Simulation summary

formula & space group & functional & result \\
\hline
H2V2O5 & C2/m & PET-OMat-S (machine-learned potential) & unit cell volume 182.2 Å³; number of atoms in the cell 18 \\
KF & Fm-3m & r2SCAN meta-GGA & unit cell volume 149.4 Å³; number of atoms in the cell 8 \\
trigonal In$_{2}$GaN$_{3}$ & P3m1 & DFT (PBEsol) & unit cell volume (12 atoms) 169.3 Å³ \\
tetragonal Pu$_{2}$Rh$_{2}$In & P4/mbm & DFT (PBEsol) & unit cell volume (Z = 2) 201.6 Å³ \\
orthorhombic WRh$_{2}$ & Immm & LDA+SOC & unit cell volume 83.32 Å³; number of formula units Z 2 \\
monoclinic Ge$_{2}$BiIn$_{3}$Te$_{8}$ & Pm & rev-vdW-DF2 & unit cell volume 428.8 Å³; number of formula units Z 1; volume per atom 30.63 Å³ \\
trigonal Pb$_{2}$MnZnO$_{2}$SeS & P3m1 & r2SCAN meta-GGA & unit cell volume (16 atoms) 329.4 Å³ \\
ZnSiO3 & Ibam & DFT (PBEsol) & unit cell volume 281.4 Å³; number of atoms in the cell 20; volume per atom 14.07 Å³ \\
cubic IrNi$_{7}$ & Fm$\bar{3}$m & HSE06 hybrid DFT & unit cell volume 375.2 Å³; number of formula units Z 4 \\
In4SnSe8 & R3m & r²SCAN+rVV10 & unit cell volume (hexagonal axes) 1047 Å³; number of atoms in the cell 39; volume per atom 26.85 Å³ \\
tetragonal ZrNi$_{2}$P$_{2}$ & I4/mmm & DFT (PBEsol) & unit cell volume 127.0 Å³; number of formula units Z 2 \\
tetragonal ScZrCoZn & P4mm & HISS & unit cell volume 71.37 Å³; number of atoms in the cell 4 \\